When Xe (Fm-3m) is calculated with PET-OMAD-S+D3(BJ) (machine-learned potential), the unit cell volume is 220.4 Å³, the number of atoms in the cell is 4 and the volume per atom is 55.10 Å³.

We ran r²SCAN+rVV10 on α-Mg₂C₃ and found that its unit cell volume is 124.5 Å³ and its number of formula units Z is 2.

We ran HSE on Na₅CuO₂(CO₃) (Pmm2) and found that its unit cell volume (12 atoms) is 180.6 Å³.

We ran PET-OMat-S (machine-learned potential) on CoCu (P6̄m2) and found that its unit cell volume (2 atoms) is 22.69 Å³.

We ran r²SCAN on MgHg₂ZnTe₄ (P4̄m2) and found that its unit cell volume is 265.7 Å³ and its number of formula units Z is 1.

We ran SevenNet-0 (machine-learned potential) on GeSi₉ (I4̄) and found that its unit cell volume is 413.7 Å³ and its number of formula units Z is 2.

We ran GGA-PBEsol on MgCu4Tl (F-43m) and found that its unit cell volume (Z = 4) is 344.3 Å³.

When Li₃La₃In₈ (Immm) is calculated with r²SCAN+rVV10, the unit cell volume is 699.7 Å³, the number of atoms in the cell is 28 and the volume per atom is 24.99 Å³.

When USi₃ (Pm3̄m) is calculated with r²SCAN, the unit cell volume is 64.20 Å³ and the number of formula units Z is 1.

When Ba₄Ti₃V(BO₃)₈ (R3̄c) is calculated with r²SCAN+rVV10, the unit cell volume (hexagonal axes) is 2832 Å³ and the number of atoms in the cell is 240.

When RuNiGeSi (Pm) is calculated with LDA, the unit cell volume is 103.1 Å³ and the number of atoms in the cell is 8.

We ran MACE-MPA-0 (machine-learned potential) on Ca₄Ni (Pm3̄m) and found that its unit cell volume (5 atoms) is 175.8 Å³.

When W5Se2 (I4/mmm) is calculated with GFN1-xTB (tight binding) (remark: doubtful: it relaxed to a cell whose proportions differ from the given one's by over 8%), the unit cell volume is 251.1 Å³ and the number of atoms in the cell is 14.

When BaSiS₃ (C2/m) is calculated with GGA-PBEsol, the unit cell volume is 485.1 Å³ and the number of atoms in the cell is 20.

When ZrSnSi6C4Ge4 (Amm2) is calculated with r²SCAN, the unit cell volume (Z = 2) is 518.4 Å³.

When Ti₄CdAu (Pmmn) is calculated with HSE (remark: doubtful: it relaxed to a cell whose proportions differ from the given one's by over 8%), the unit cell volume is 209.5 Å³ and the number of atoms in the cell is 12.